compound; symmetry; system; method; remark; result
M-YTaO4; C2/c; interstitial Ta; DD-RSH-CAM; further charges may be stable; "ε(+1/0) − E_v 5.27 eV; donor ionization energy (+1/0) 1.71 eV; acceptor ionization energy (0/−1) 5.52 eV; E_c − ε(0/−1) 1.46 eV"
Ba2CaBi2; Cmc21, no. 36; hydrogen interstitial; DD-RSH-CAM; -; "ε(+1/−1) − E_v 0.57 eV; E_c − ε(+1/−1) 0.90 eV"
CuPt-ordered Ga2AsP; R3m; C on P's site; r2SCAN with HSE06 band edges; -; "acceptor ionization energy (0/−1) 0.04 eV; E_c − ε(0/−1) 1.81 eV"
zinc-blende InP; -; indium monovacancy; DFT-HSE06; v_In can rearrange into a lower defect; "ε(−1/−2) − E_v 0.64 eV; E_c − ε(−1/−2) 0.71 eV; ε(−2/−3) − E_v 0.96 eV; E_c − ε(−2/−3) 0.39 eV"
Sr2O(CN2); R-3m, no. 166; strontium self-interstitial; r2SCAN with HSE06 band edges; further charges may be stable; "ε(+2/+1) − E_v 2.85 eV; E_c − ε(+2/+1) 2.07 eV; ε(+1/0) − E_v 3.41 eV; donor ionization energy (+1/0) 1.51 eV"
tetragonal garnet CaGeO3; -; hydrogen interstitial; r2SCAN with HSE06 band edges; -; "ε(+1/−1) − E_v 4.24 eV; E_c − ε(+1/−1) 0.34 eV"
Nb2P4O15; P21, no. 4; oxygen monovacancy, 2a site at (0.48, 0.77, 0.72); DFT-HSE06; further charges may be stable; "ε(+2/+1) − E_v 3.38 eV; E_c − ε(+2/+1) 1.97 eV; ε(+1/0) − E_v 4.01 eV; donor ionization energy (+1/0) 1.33 eV"
AgInSeS; Cc, no. 9; indium-on-silver antisite; r2SCAN+rVV10 with HSE06 band edges; further charges may be stable; "ε(+2/+1) − E_v 1.16 eV; E_c − ε(+2/+1) 0.06 eV; ε(+1/0) − E_v 1.21 eV; donor ionization energy (+1/0) 0.01 eV"
Y2Se3; Fddd, no. 70; bromine-for-selenium substitution, atomic position 16e: 0.37, 0.12, 0.12; r2SCAN+rVV10 with HSE06 band edges; -; "ε(+1/0) − E_v 2.05 eV; donor ionization energy (+1/0) 0.03 eV"
o-SiP; -; hydrogen interstitial; DFT-HSE06; -; "ε(+1/−1) − E_v 1.32 eV; E_c − ε(+1/−1) 0.55 eV"
monoclinic RbTaO3; C2/m; Mo on Ta's site, site 4i at 0.26 0 0.7; r2SCAN with HSE06 band edges; -; "ε(+1/0) − E_v 3.20 eV; donor ionization energy (+1/0) 1.93 eV; acceptor ionization energy (0/−1) 4.21 eV; E_c − ε(0/−1) 0.92 eV"
AgMg2GaS4; I-42m, no. 121; silver-on-magnesium antisite; r2SCAN with HSE06 band edges; -; "ε(+1/0) − E_v 0.45 eV; donor ionization energy (+1/0) 2.82 eV; acceptor ionization energy (0/−1) 1.14 eV; E_c − ε(0/−1) 2.13 eV"
ordered Hf0.5Zr0.5O2; Pc, no. 7; hydrogen–oxygen complex (H_{i}–O_{i}), atomically ordered alloy; DFT-r2SCAN; -; "ε(+1/−1) − E_v 1.14 eV; ε(−1/−3) − E_v 3.37 eV"
Cu2MgO4; I41/a, no. 88; chromium-for-magnesium substitution; DFT-HSE06; further charges may be stable; "ε(+2/+1) − E_v 1.18 eV; E_c − ε(+2/+1) 0.94 eV"
beta-Ga2O3; C2/m, no. 12; carbon–fluorine complex (C_{O}–F_{O}); PBE0; -; ε(+1/−1) − E_v 3.52 eV
CaAl4S7; Pmn21, no. 31; sulfur-on-aluminum antisite, at (0.12, 0.65, 0.22) on the 4b Wyckoff position; r2SCAN with HSE06 band edges; further charges may be stable; "ε(+1/0) − E_v 1.56 eV; donor ionization energy (+1/0) 2.96 eV; acceptor ionization energy (0/−1) 1.70 eV; E_c − ε(0/−1) 2.82 eV; ε(−1/−3) − E_v 3.14 eV; E_c − ε(−1/−3) 1.38 eV"
Ag2CdGeTeSe3; Cm, no. 8; nitrogen-for-tellurium substitution; DFT-HSE06; -; "acceptor ionization energy (0/−1) 0.03 eV; E_c − ε(0/−1) 0.66 eV"
Mg2VN3; Cmc21, no. 36; lithium-for-magnesium substitution; r2SCAN with HSE06 band edges; further charges may be stable; "acceptor ionization energy (0/−1) 0.45 eV; E_c − ε(0/−1) 2.61 eV"
rutile SnO2; -; calcium-for-tin substitution; PBE0; -; "ε(+1/0) − E_v 0.68 eV; acceptor ionization energy (0/−1) 1.28 eV; ε(−1/−2) − E_v 1.55 eV"
monoclinic ZrO2; P21/c, no. 14; chlorine–vacancy complex (Cl_{O}–V_{Zr}); DFT-r2SCAN; Cl_O–v_Zr can rearrange into a lower defect; ε(−1/−3) − E_v 1.25 eV
Sr3ZnPdO6; R-3c, no. 167; nitrogen-for-oxygen substitution; DFT-HSE06; further charges may be stable; "ε(+2/0) − E_v 0.95 eV; E_c − ε(+2/0) 2.88 eV; acceptor ionization energy (0/−1) 2.07 eV; E_c − ε(0/−1) 1.76 eV"
MgZn2N2; P-3m1, no. 164; zinc-on-nitrogen antisite; r2SCAN with HSE06 band edges; further charges may be stable; "ε(+3/+2) − E_v 1.09 eV; E_c − ε(+3/+2) 0.36 eV; ε(+2/+1) − E_v 1.27 eV; E_c − ε(+2/+1) 0.18 eV"
Cu2CdSnSe3S; Cm; Al on Sn's site; r2SCAN with HSE06 band edges; -; "acceptor ionization energy (0/−1) 0.04 eV; E_c − ε(0/−1) 0.70 eV"
CdCN2; R-3m, no. 166; cadmium self-interstitial; r2SCAN with HSE06 band edges; further charges may be stable; "ε(+2/0) − E_v 1.05 eV; E_c − ε(+2/0) 2.58 eV"